Simulation summary

r2SCAN+rVV10 run on P4/nmm ZrSiS(001) on P212121 BaGeO3(001) (remark: this method failed a lab check: work of separation) finished: W_sep = 0.474 J/m²
r2SCAN+rVV10 run on two-layer ScAgP2S6 slab (remark: this method failed a lab check: work of separation) finished: work of separation W_sep = 0.246 J/m²
r2SCAN+rVV10 run on P63/mmc MoS2(0001) on Fm-3m K2SiF6(111) finished: W_sep = 0.231 J/m², shortest nearest-neighbor distance across the interface = 3.23 Å, interface dipole = 0.253 eV
r2SCAN+rVV10 run on film of Cu3VS4 (110) on InSb (110) finished: W_sep = 0.706 J/m², shortest nearest-neighbor distance across the interface = 2.49 Å
r2SCAN+rVV10 run on film of NbSe2 (0001) on Bi2TeO6 (110) (remark: this method failed a lab check: work of separation) finished: W_sep = 0.37 J/m²
r2SCAN+rVV10 run on I4/mmm ZrAl3(001) on Fm-3m TiN(100) finished: W_sep = 1.71 J/m², shortest nearest-neighbor distance across the interface = 2.18 Å, CPD = 1.44 eV
r2SCAN+rVV10 run on Cm ScAl3N4(010) [wurtzite (11-20)] on Cmcm Ta3N5(110) finished: W_sep = 2.01 J/m², shortest nearest-neighbor distance across the interface = 1.98 Å, interface dipole = -0.61 eV
r2SCAN+rVV10 run on Fm-3m Pt(110) on Pnnm RuAs2(010), fit 2 (remark: this method failed a lab check: work of separation) finished: W_sep = 2.71 J/m²
r2SCAN+rVV10 run on film of BaZnOS (010) on BaSnO3 (100) finished: W_sep = 0.790 J/m², shortest nearest-neighbor distance across the interface = 2.60 Å, interface dipole = -0.264 eV
r2SCAN+rVV10 run on film of SrWO4 (101) on CuGaSe2 (101) finished: W_sep = 0.671 J/m², shortest nearest-neighbor distance across the interface = 1.98 Å, interface dipole = -2.36 eV
r2SCAN+rVV10 run on film of Nb2AlC (0001) on AlN (0001)A (remark: this method failed a lab check: work of separation) finished: W_sep = 4.50 J/m²
r2SCAN+rVV10 run on film of InAs (110) on CaH2 (001) finished: W_sep = 0.86 J/m², shortest nearest-neighbor distance across the interface = 1.93 Å, interface dipole = 1.86 eV
r2SCAN+rVV10 run on film of CaNb2O4 (010) on LaBO3 (011) finished: W_sep = 2.42 J/m², shortest nearest-neighbor distance across the interface = 2.27 Å, interface dipole = 0.58 eV
r2SCAN+rVV10 run on film of Pd (111) on t-ZrO2 (101) (remark: this method failed a lab check: work of separation) finished: W_sep = 1.40 J/m²
r2SCAN+rVV10 run on P63mc MgTe(11-20) on I41/amd TiO2(112) finished: W_sep = 0.748 J/m², shortest nearest-neighbor distance across the interface = 1.96 Å, interface dipole = 0.268 eV
r2SCAN+rVV10 run on film of SrTiO3 (110) on Cu3NbSe4 (110), coincidence cell 2 finished: W_sep = 0.819 J/m², shortest nearest-neighbor distance across the interface = 1.91 Å, interface dipole = -0.332 eV
r2SCAN+rVV10 run on Ag(111) on S-ended Ti2SC(0001) (211 MAX structure) finished: W_sep = 1.52 J/m², W_adh (upper limit 2 × metal surface energy) = 1.52 J/m², θc = 76.9 °, vertical distance across the interface = 2.41 Å
r2SCAN+rVV10 run on film of CaTiO3 (001) on ThO2 (110) finished: W_sep = 1.30 J/m², shortest nearest-neighbor distance across the interface = 2.34 Å, interface dipole = 0.347 eV
r2SCAN+rVV10 run on film of hexagonal ZnS (10-10) [4H polytype] on cubic GeTe (111) finished: W_sep = 0.453 J/m², shortest nearest-neighbor distance across the interface = 2.42 Å, interface dipole = 0.721 eV
r2SCAN+rVV10 run on Pm-3m PbTiO3(110) on F-43m GaAs(110) finished: W_sep = 1.36 J/m², shortest nearest-neighbor distance across the interface = 1.92 Å, interface dipole = -1.48 eV
r2SCAN+rVV10 run on film of HfB2 (10-11) on B6As (10-11) (remark: this method failed a lab check: work of separation) finished: W_sep = 2.29 J/m²
r2SCAN+rVV10 run on film of ZrS2 (0001) on cubic HfO2 (111) finished: W_sep = 0.448 J/m², shortest nearest-neighbor distance across the interface = 3.26 Å, interface dipole = -0.576 eV
r2SCAN+rVV10 run on film of Ta2C (0001) on Ga (111) finished: W_sep = 3.70 J/m², shortest nearest-neighbor distance across the interface = 2.55 Å, CPD = 0.623 eV
r2SCAN+rVV10 run on film of monoclinic Al2O3 (100) on AlSb (110) finished: W_sep = 0.219 J/m², shortest nearest-neighbor distance across the interface = 3.35 Å, interface dipole = 0.0767 eV